Calculated properties

* LaLiCdAs2 (space group P3m1, No. 156), ε_biax = +1.5% in the (0001) plane: WC harmonic mean of the directional hole effective masses 0.233 m₀
* KBa4Np3O12 (space group R-3, No. 148): r²SCAN+U mean atomic volume 17.3 Å3/atom
* Ba2Sr2MnFeTa2O12 (space group P-4m2, No. 115): r²SCAN largest altermagnetic band splitting 0.65 eV, average altermagnetic (AM) splitting of opposite-spin bands 0.222 eV, energy by which the lowest altermagnetic ordering is favored over its best non-AM competitor 4.0 meV per magnetic atom
* NaSr3Gd(PO4)3F (space group P-3, No. 147), T = 600 K: r²SCAN lattice thermal conductivity κ_L 0.98 W/m·K, κ_L (isotopically pure) 0.98 W/m·K, lattice thermal conductivity including grain-boundary scattering (100 nm grains) 0.94 W/m·K, thermal diffusivity α (lattice only) 0.36 mm²/s, isochoric heat capacity Cv 2.74 MJ/(m³ K), mode-heat-capacity-weighted average anharmonic linewidth as a percentage of frequency 7.6
* stannite CuZn2InS4 (110), outermost layer S, subsurface 2 Zn, from the bulk band edges: HSE surface EA 4.19 eV
* amorphous silicon hafnium lanthanum oxynitride (Hf/(Si+Hf+La) = 0.34, La/(Si+Hf+La) = 0.31, N/(N+O) = 0.29): r²SCAN+rVV10 (remark: a learned potential made the glass) Cahill-Pohl lower limit to the thermal conductivity at 300 K 0.87 W/m·K, high-temperature amorphous limit of thermal conductivity (Cahill–Pohl) 0.96 W/m·K, longitudinal elastic wave speed 4.87 km s⁻¹, transverse elastic wave velocity 2.50 km s⁻¹
* Ba8Au2In3 (space group Cmmm): r²SCAN ε_2^inter(0.5 eV) 53, ε_2^inter(0.75 eV) 35, ε_2^inter(1 eV) 22, ε_2^inter(1.25 eV) 17, ε_2^inter(1.5 eV) 16, ε_2^inter(2 eV) 12
* YbPo (space group Fm-3m): r²SCAN+rVV10 solar absorptance of an opaque sample 74 %, T_vis of a 10 nm film 73 %, average interband contribution to Im(ε) in the 800–2500 nm range 6.2